r2SCAN+U run on In3CrF6 [R-3] finished: energy above hull = 20 meV/atom, density = 5.15 g/cm³
r2SCAN+rVV10 run on PbI2 monolayer supported on W(110) (remark: the sheet didn't stay whole) finished: unrelaxed work of separation = 2.364 J/m², spacing = 2.401 Å, work function of the contact = 4.907 eV, change of vacuum level on adding the sheet = -0.268 eV
r2SCAN run on Y5Rh2In4 [Pbam], neutral missing Rh atom, rhodium-rich environment finished: defect formation energy = 1.7 eV
SCAN0 run on SiSn [Pmma], +2.4% biaxial strain in the (001) plane finished: calculated smallest direct gap = 0.869 eV
r2SCAN run on Sr2AlO3F [P4/nmm], at 600 kelvin finished: median free path (heat carriers) = 6.7 nm, median speed (heat carriers) = 3.2 km/s, median lifetime (heat carriers) = 2.2 ps
r2SCAN run on V2CuAl [P21/m] finished: mean interband ε2 from 800 to 2500 nm = 40
r2SCAN run on WFe2Pt [I-4m2] finished: permittivity at 633 nm (ε1) = 10, permittivity at 633 nm (ε2) = 29
r2SCAN+U run on Mg3NiO4 [Cmmm], at 300 kelvin finished: lattice thermal conductivity (a) = 33 W/(m K), lattice thermal conductivity (b) = 29 W/(m K), lattice thermal conductivity (c) = 37 W/(m K)
r2SCAN run on EuCoGe3 [I4mm] finished: states at the Fermi level per eV per atom of its element (Eu 5d) = 0.21, states at the Fermi level per eV per atom of its element (Eu 4f) = 0.90, states at the Fermi level per eV per atom of its element (Co 3d) = 0.68, states at the Fermi level per eV per atom of its element (Ge 4s) = 0.044, states at the Fermi level per eV per atom of its element (Ge 4p) = 0.19
r2SCAN run on HoCr2Al20 [Fd-3m] (remark: 4f moments left out) finished: log moment slope with log volume = 3.09, hydrostatic bulk modulus = 93.8 GPa
PBEsol run on Mg2Hg4TeSSe4 [C2/m] finished: lowest optical phonon at the zone centre (negative if imaginary) = -88.77 cm⁻¹
HSE06 run on CoNi5 [P4/mmm], biaxial ε∥ = +0.5%, (001) plane finished: calculated band gap = 0.0 eV
r2SCAN+rVV10 run on WOF4 [I4] finished: field gradient Vzz (W) = 16.5 ×10²¹ V/m², field gradient's asymmetry (W) = 0.00, field gradient Vzz (O) = 1.15 ×10²¹ V/m², field gradient's asymmetry (O) = 0.00, quadrupole coupling size (O) = 0.714 MHz, highest NQR line (O) = 0.214 MHz
PBEsol run on TiAl [Fd-3m] (remark: without LO-TO splitting) finished: top optical phonon = 300 cm⁻¹
HSE06 fit to orders, Monte Carlo run on FeTiO3F [Cc], transition: Néel finished: Néel temperature by the fit to orders in HSE06 = 247 K
HSE06 run on Co2MnTi3(PO4)6 [P1] finished: sizes of the largest moments within atomic spheres (Mn) = 4.14 μB, sizes of the largest moments within atomic spheres (Co) = 2.70 μB
r2SCAN run on Sr2AuGa [P21/m] finished: shear modulus = 13.1 GPa, Young's modulus = 35.0 GPa, Poisson ratio = 0.34, density = 6.03 g/cm³, hydrostatic bulk modulus = 35.7 GPa, universal anisotropy index = 0.35
r2SCAN+rVV10 shifted to the HSE06 gap run on Rb2PdI2Cl2 [Pmm2] finished: refractive index at long wavelengths = 1.87, electronic permittivity = 3.49, refractive index at 589 nm = 1.97, birefringence at long wavelengths = 0.308, birefringence at 589 nm = 0.426, onset of direct absorption at 1 per μm = 2.76 eV
r2SCAN run on Ba2LaAlS5 [Cmc21] finished: refractive indices for light polarised (along a) = 2.256, refractive indices for light polarised (along b) = 2.201, refractive indices for light polarised (along c) = 2.168
HSE06 run on C8H14N2O9Sr(20-1) slab [C2/c], terminated by 2 H (out of H2O) over HO2, from the bulk band edges finished: surface electron affinity = 1.2 eV
r2SCAN run on Cu2AuGe4 [C2/m] finished: electrons per atom (filled shells, Ge 4p) = 2.7, band centre from the Fermi level (filled shells, Ge 4p) = -3.85 eV
LDA run on Sc4Cu3Ag3 [Amm2] finished: calculated band gap = 0.0 eV
r2SCAN+rVV10 with HSE06 band edges run on AlAs(110) grown on HfS2(0001) finished: valence offset (film less substrate) = 0.93 eV, conduction offset (film less substrate) = 1.06 eV
r2SCAN+U run on MgVF6 [C2/m] finished: effective density of valence states at 300 K = 2e+21 per cm³, distance to the next valence band of its spin = 2.45 eV, distance to the valence top of the other spin = 2.57 eV